At the r2SCAN level, CuPdSb₄ (P2₁/c) shows a CIE L* of 85, an a* of 0.00, a color parameter b* of -2 and a C*_ab of 2.
According to r2SCAN, InZr₂ScB (P4/mmm) has a CIE L* of 77, an a* of 1, a color parameter b* of -5 and a C*_ab of 5.
At the r2SCAN level, Pt₁₄PdMo (P4/mmm) shows a CIE L* of 90, an a* of 0.00, a color parameter b* of 2 and a C*_ab of 2.
According to r2SCAN, Sc₃YSe₄ (Cmmm) has a CIE L* of 71, an a* of 9, a color parameter b* of 52 and a C*_ab of 52.